optB88-vdW predicts that Cs2CaI2Cl2 (space group I4/mmm) (remark: doubtful: it includes the strain energy of another functional's geometry) has a mixing energy relative to Cs2CaI4 and Cs2CaCl4 in the I4/mmm structure of 88.63 meV/atom.